First-principles data

With r2SCAN meta-GGA, we obtain for IrRh2LaB [P4/mmm] a density of states at the Fermi level of 0.61 per eV per atom.
Calculations on Zn2RhBa3 [Cmcm] with r2SCAN meta-GGA yield a ΔHf of -0.26 eV atom⁻¹.
Calculations on ZrSeTe [I2_12_12_1] with HSE06 hybrid DFT yield a D_calc of 4.242 g/cm3, an average nearest-neighbor distance of 2.603 Å, a cell length a of 6.332 Å, a lattice constant b of 6.478 Å, a length of lattice vector c of 11.37 Å and a mean Zr-site bond distance (CN = 4) of 2.640 Å.
With DFT (PBEsol), we obtain for LiPd2Mn [Fm-3m] (constrained to the MnPd2Ga lattice) an average nearest-neighbor distance of 2.643 Å and a mean Li-site bond distance (CN = 8) of 2.643 Å.
With rVV10, we obtain for GeScSbSe [P3m1] a softest optical mode frequency at q = 0 (negative if unstable) of 19.75 cm⁻¹.
Calculations on Al2Ni9Sb [P4/mmm] with r2SCAN meta-GGA yield a magnitude of CQ(Sb) of 79.0 MHz and a highest Sb NQR frequency of 23.7 MHz.
Calculations on ScZrCoNi [F-43m] with r2SCAN + SOC yield an orbital contribution to the Co magnetic moment with spins oriented along the a axis of 0.047 μB.
Calculations on TiZrPb2O6 [R3m] with r2SCAN meta-GGA yield a mean net atomic charge of Pb from Bader analysis of 1.40 e, a mean net atomic charge of Zr from Bader analysis of 2.63 e, a mean net atomic charge of Ti from Bader analysis of 2.35 e and a mean net atomic charge of O from Bader analysis of -1.30 e.
Calculations on W deposited on AlSb(110) with r2SCAN with HSE06 band edges (remark: this method failed a lab check: a barrier's change between two contacts on one III–V crystal; this method failed a lab check: a barrier's change between two nitrides or other such compounds on Si or Ge) yield a φBn of 0.84 eV and a φBp of 0.73 eV.
With HSE06 hybrid DFT, we obtain for C10H8CoN2S2(001) [C2/c] (outermost layer H (out of CHS), subsurface H, C, CS (out of CHS) and C, from the bulk band edges) a surface electron affinity χ of 2.53 eV.
With r2SCAN meta-GGA, we obtain for Fe9HfMg2 [R-3m] an electron occupation of the 5d subshell per hafnium atom of 3.1, a band center ε_5d − EF of occupied Hf states of -2.48 eV, an electron occupation of the 3d subshell per iron atom of 6.8 and a band center ε_3d − EF of occupied Fe states of -2.43 eV.
Calculations on Co2NbMg [P4/mmm] with r2SCAN meta-GGA yield an ε2^inter(0.5 eV) of 22, an ε2^inter(0.75 eV) of 27, an ε2^inter(1 eV) of 27, an ε2^inter(1.25 eV) of 18, an ε2^inter(1.5 eV) of 19 and an ε2^inter(2 eV) of 27.
With r2SCAN+rVV10, we obtain for C9H18Cu2N7 [P-1] an energy above the ground-state hull of 182 meV/atom, an E_coh per atom of 4.32 eV atom⁻¹ and a D_calc of 1.78 g/cm3.
Calculations on a vacant Ti site (Va(Ti)) in Sr2TiO9P2 [Cc] with r2SCAN with HSE06 band edges yield an unpaired electron number in the q = +4 state of 0.00, an unpaired electron number in the q = +3 state of 1, an unpaired electron number in the q = +1 state of 1, an unpaired electron number in the q = -1 state of 1 and an unpaired electron number in the q = -2 state of 0.00.
With r2SCAN+rVV10, we obtain for Cs2CuNbSe4 [Fddd] a Vzz(Cs) of -2.01 ×10²¹ V/m², an asymmetry parameter η of the Cs EFG tensor of 0.56, a magnitude of CQ(Cs) of 0.166 MHz, a highest Cs NQR frequency of 0.034 MHz, a Vzz(Cu) of -1.20 ×10²¹ V/m² and an asymmetry parameter η of the Cu EFG tensor of 0.42.
With r2SCAN with HSE06 band edges, we obtain for a substitutional Co impurity at the In site (Co(In)) in VInO4-V (growth conditions giving the lowest defect formation energy) (remark: further charges may be stable) a formation energy for EF in the middle of the band gap of 0.96 eV.
Calculations on ordered In0.6Ga0.4 [P4/mbm] with r2SCAN meta-GGA yield a volume-specific absorption cross-section σ_abs/V of a small sphere in H₂O (400–700 nm) of 4.0 μm²/μm³ and a volume-specific absorption cross-section σ_abs/V of a small sphere in H₂O (700–1350 nm) of 0.98 μm²/μm³.
With GAM, we obtain for Al6N2P3As [P3m1] (under 8 GPa) a mean atomic volume of 16.2 Å³/atom.
Calculations on Zn2MgY2 [P4/mbm] with r2SCAN meta-GGA yield a plasma frequency of 3.34 eV, an rms electron group velocity at EF of 3.95 ×10⁵ m/s, a figure of merit ρ0λ of 18.3 ×10⁻¹⁶ Ω m², a lowest Drude plasma frequency of 2.52 eV, a maximum plasma energy ħω_p of 4.57 eV and a product of bulk resistivity and mean free path (ρ0λ) along the optimal axis of 9.68 ×10⁻¹⁶ Ω m².
With HSE06 hybrid DFT, we obtain for the (110) surface of AgGaGeSe4 [I-4] (ending in half a plane of Se over AgGaSe2, from the bulk band edges) a valence band maximum below the vacuum level of 7.03 eV.
With r2SCAN+rVV10, we obtain for Sc4SbS3 [R-3m] a mean atomic volume of 19.2 Å³/atom.
With r2SCAN meta-GGA, we obtain for Sr3In2Ge4 [C2/m] a ΔHf of -0.55 eV atom⁻¹.
With r2SCAN meta-GGA, we obtain for Ta4Hf2C3P3 [C2/c] a worst-axis ρ0λ of 26.4 ×10⁻¹⁶ Ω m².
With r2SCAN meta-GGA, we obtain for Sc3BSn [Pm-3m] a cell length a of 4.653 Å, a D_calc of 4.357 g/cm3, an average nearest-neighbor distance of 2.519 Å and an average bond length from B to its 6 closest atoms of 2.327 Å. Experimentally, it has a = 4.571 Å (antiperovskite).
With r2SCAN with HSE06 band edges, we obtain for Zn on Cu's site in Ca2CuZn2P3 [P63/mmc] an unpaired electron number in the q = +1 state of 0.00 and an unpaired electron number in the q = 0 state of 1.
With DFT (PBEsol), we obtain for RuCo3GeSi3 [R3] a speed of sound (shear waves, polycrystal) of 3.628 km/s and a Debye temperature derived from elastic moduli of 533.8 K.
With r2SCAN meta-GGA, we obtain for Sr3B2S6(001) [C2/c] a valence band maximum below the vacuum level of 4.97 eV.
With r2SCAN+U, we obtain for CoAgRb2O4 [Amm2] a mean atomic volume of 20.4 Å³/atom.
Calculations on a substitutional Sb impurity at the Hg site (Sb(Hg)) in HgBeS2 [R3m] (1 out of 13) with HSE06 hybrid DFT yield a calculated maximum gap around the Fermi energy of 1.819 eV and a calculated gap between the highest occupied and lowest unoccupied levels of 0.000 eV.
With r2SCAN + SOC, we obtain for Zr2HfN4 [Cmcm] (remark: The undoped crystal's own electrons and holes change the coefficient by 10 μV/K or more up to 10¹⁸ per cm³ at 300 K, up to 10¹⁹ at 600 K and up to 10²⁰ at 900 K, and the second set's often at heavier doping and lower temperature too. Those values, of which some even have their sign reversed, hang on the gap, and on giving electrons and holes the same relaxation time. r2SCAN usually makes a gap too narrow. HSE06 gives these bands a gap of 0.71 eV) a S_undoped(300 K) with DOS scattering of -339 μV/K, a S_undoped(600 K) with DOS scattering of -197 μV/K and a S_undoped(900 K) with DOS scattering of -149 μV/K.
Calculations on G-phase Al12Mn with r2SCAN meta-GGA yield a largest site-resolved magnetic moment of 2.09 μB, a saturation magnetisation μ_0M_s of 0.00 T, an abs((N_↑ − N_↓)/(N_↑ + N_↓)) at EF of 0.00 % and a ferromagnetic stabilization energy relative to the lowest competing magnetic order of -97 meV per magnetic atom.
With HSE06 + SOC, we obtain for p-type conduction in SiO2 [Ibam] a (PF/τ)_max (300 K) of 20 ×10¹⁰ W/(m K² s), a (PF/τ)_max (600 K) of 27 ×10¹⁰ W/(m K² s) and a (PF/τ)_max (900 K) of 28 ×10¹⁰ W/(m K² s).